Simulation summary

CaSn4Se5 [Immm] was studied in r²SCAN+rVV10, where its effective mass of electrons along the crystallographic b axis equals 0.10 mₑ, its conduction-band effective mass along c equals 0.31 mₑ and its electron effective mass along a equals 0.41 mₑ.
hexagonal Ga2S3 was studied in r²SCAN+SOC, where its spin-splitting energy ΔE (VB) equals 0.00 meV and its CB spin splitting equals 0.00 meV.
Ag4GeO4 [P-1] was studied in r2SCAN, where its energy above the convex hull equals 17 meV/atom, its crystal binding energy relative to isolated atoms equals 3.67 eV atom⁻¹ and its density ρ equals 7.21 g/cm^3.
Within PET-OMAD-S (machine-learned potential), Rh2Pt5 [C2/m] is found to have a K_0 of 270 GPa.
C7H9AuCl2N [C2/m, #12] was studied in r²SCAN+rVV10, where its electron occupation of the 2p subshell per carbon atom equals 2.8, its band center ε_2p − E_VBM of occupied C states equals -4.56 eV, its electron occupation of the 3p subshell per chlorine atom equals 5.4 and its band center ε_3p − E_VBM of occupied Cl states equals -1.86 eV.
ScWC2 [R-3m, #166] was studied in Eliashberg theory (on r²SCAN's linear response, with PBEsol's spin-orbit correction), where its Sommerfeld constant from r2SCAN with any spin-orbit coupling correction included equals 10.20 mJ/(mol K²), its anisotropic Eliashberg T_c (r2SCAN, with any spin-orbit correction) equals 17.8 K, its electron-phonon mass enhancement parameter λ equals 1.60, its T_c from the isotropic Eliashberg equations using r2SCAN with any SOC correction applied equals 17.2 K, its superconducting gap variation across the Fermi surface (r2SCAN, SOC-corrected where applicable) equals 38 % and its London magnetic penetration depth of the defect-free crystal (r2SCAN plus any SOC correction) equals 61 nm.
Within r²SCAN+rVV10, BaSrAs4 [Pm, #6] is found to have an imaginary part of the interband dielectric function at 0.5 eV of 12, an imaginary part of the interband dielectric function at 0.75 eV of 7.6, an imaginary part of the interband dielectric function at 1 eV of 6.3, an imaginary part of the interband dielectric function at 1.25 eV of 6.7, an imaginary part of the interband dielectric function at 1.5 eV of 9.8 and an imaginary part of the interband dielectric function at 2 eV of 8.5.
nickel antimonide (10-11) [P63/mmc] on titanium aluminide (110) [P4/mmm] was studied in r²SCAN+rVV10, where its separation work equals 3.20 J/m2, its shortest distance across the interface equals 2.43 angstrom and its contact potential across the interface equals 0.26 eV.
Within HSE06, Cu on Ga's site next to Zn on Ga's site in zinc-blende GaAs [F-43m] (remark: another spin is within 0.1 eV) is found to have a total magnetization for charge state q = -1 of 2 μ_B.
Within r2SCAN, KLaSiSe4 [P21] is found to have a refractive index for light polarized at θ = 3° from z and φ = 0° from x of 2.063, a refractive index n_b (E ∥ b) of 2.319 and a refractive index for light polarized at θ = 87° from z and φ = 180° from x of 2.352.
Within r²SCAN+SOC, hole carriers in HgZnSe2 [I-42d, #122] (remark: The undoped crystal's own electrons and holes change the coefficient by 10 μV/K or more up to 10¹⁸ per cm³ at 600 K and up to 10¹⁹ at 900 K, and the second set's often at heavier doping and lower temperature too. Those values, of which some even have their sign reversed, hang on the gap, and on giving electrons and holes the same relaxation time. r2SCAN usually makes a gap too narrow. HSE06 gives these bands a gap of 0.92 eV) is found to have a Seebeck coefficient S at room temperature and doping concentration 1e+18 cm⁻³ of 483 μV K⁻¹, a Seebeck coefficient S at room temperature and doping concentration 1e+19 cm⁻³ of 291 μV K⁻¹, a Seebeck coefficient S at room temperature and doping concentration 1e+20 cm⁻³ of 126 μV K⁻¹ and a Seebeck coefficient S at room temperature and doping concentration 1e+21 cm⁻³ of 49 μV K⁻¹.
Cs2Be2Br3Cl3 [P1, #1] was studied in AM05 (remark: doubtful: it includes the strain energy of another functional's geometry), where its formation enthalpy equals -1.55 eV atom⁻¹.
Within PBEsol, BaLa2O2 [I4/mmm, #139] (+2% biaxial strain parallel to (110)) is found to have a DOS within ~0.2 eV of E_F of 1.065 states/eV per atom, an elastic strain energy of 4.178 meV/atom and a mean in-plane stress σ_∥ (positive = tensile) of 1.118 GPa.
Within HSE06+BSE, SrO3 [Aea2, #41] (external pressure of 5 GPa) is found to have a lowest direct exciton binding energy of 2.274 eV.
YHfIrO6 [P-31c, #163] was studied in r2SCAN, where its Néel transition temperature equals 90 K, its mean-field transition temperature T_MF equals 113 K, its bandwidth of spin-wave excitations equals 52 meV, its maximum spin-wave velocity equals 12 km s⁻¹ and its magnon velocity (minimum) equals 4.5 km s⁻¹.
CrVO4 [Cc, #9] was studied in HSE06, where its computed E_g^dir equals 2.67 eV and its density ρ equals 4.57 g/cm^3.
Within HSE06, a defect pair of a native C interstitial and a substitutional P impurity in C [Fd-3m, #227] is found to have a total magnetization for charge state q = +2 of 1 μ_B.
Within r2SCAN, AgNb2O6 [P21/c, #14] is found to have an energy above the convex hull of 53 meV/atom, a crystal binding energy relative to isolated atoms of 5.88 eV atom⁻¹ and a density ρ of 5.79 g/cm^3.
Within r²SCAN+SOC, MgAuZn2Se4 [I-42m] (+1.2% biaxial strain in the (001) plane) is found to have a volume per atom of 24.4 Å^3/atom.
Al25.8Si13.7B3.4O28.5N28.5 glass was studied in r²SCAN+rVV10 (remark: a learned potential made the glass), where its density ρ equals 2.937 g/cm^3, its elastic modulus (E) equals 181.786 GPa, its average number of nearest neighbors per cation equals 4.121, its average nearest-neighbor bond length equals 1.785 angstrom and its formation energy equals -2.089 eV atom⁻¹.
NbCrMnGa [F-43m, #216] was studied in r2SCAN, where its volume per atom equals 13.8 Å^3/atom.
Within a dielectric-dependent hybrid+SOC, the sodium antimonate/YAl0.75Ga0.25O3 heterojunction, strained to NaSbO3 (001) is found to have a valence-band offset (NaSbO3 minus YAl0.75Ga0.25O3) of -0.737 eV, a computed bandgap of NaSbO3 of 3.815 eV and a computed bandgap of YAl0.75Ga0.25O3 of 7.609 eV.
Within r²SCAN+rVV10, K2PdICl3 [Amm2] is found to have an E(VB) − E(VB−1) of 0.66 eV.
Ta3V2W [Cmmm, #65] was studied in r2SCAN, where its average Bader charge of Ta equals 0.13 e, its average Bader charge of V equals 0.33 e and its average Bader charge of W equals -1.05 e.
C11H9F2N3O [P-1] was studied in r²SCAN+rVV10, where its conduction-band effective mass at 10° to the b direction equals 22 mₑ.
Rb2Pb2USe6 [C2/m, #12] was studied in r²SCAN+rVV10, where its electron occupation of the 5f subshell per uranium atom equals 2.8, its band center ε_5f − E_VBM of occupied U states equals -0.96 eV, its electron occupation of the 4p subshell per selenium atom equals 4.5 and its band center ε_4p − E_VBM of occupied Se states equals -1.62 eV.
Within HSE06, a defect pair of a vacant Si site and substitutional Al on the Si site in β-SiC (remark: Al_Si–v_Si(+1) can rearrange into a lower defect; Al_Si–v_Si can rearrange into a lower defect; shallow levels aren't counted) is found to have a highest stable q of 1 e.
PaSnCl6 [R-3, #148] was studied in r²SCAN+rVV10 shifted to the HSE06 gap, where its n_∞ equals 1.88, its optical permittivity ε_opt equals 3.54, its optical constant n at 589 nm equals 1.92, its static electronic birefringence equals 0.009, its birefringence Δn at 589 nm equals 0.011 and its reciprocal dispersive power equals 29.
Cs2Cu2USe4 [C2/m, #12] was studied in r²SCAN+rVV10, where its magnitude of the Cu quadrupole coupling constant equals 7.71 MHz and its highest-frequency Cu NQR line equals 4.11 MHz.
Within r²SCAN+U, RhTiSbO6 [P42nm, #102] is found to have a density ρ of 6.21 g/cm^3 and an E_compound − E_competing phases of 3 meV/atom.
Within HSE06, negative charge carriers (e⁻) in Li3SmBi2 [P-3m1, #164] is found to have a Seebeck coefficient S at room temperature and doping concentration 1e+18 cm⁻³ of -8 μV K⁻¹, a Seebeck coefficient S at room temperature and doping concentration 1e+19 cm⁻³ of -58 μV K⁻¹, a Seebeck coefficient S at room temperature and doping concentration 1e+20 cm⁻³ of -105 μV K⁻¹ and a Seebeck coefficient S at room temperature and doping concentration 1e+21 cm⁻³ of -45 μV K⁻¹.
Within r2SCAN, Zr5WZn2 [I4/mmm, #139] (-3% biaxial strain parallel to (110)) is found to have a volume per atom of 19.4 Å^3/atom.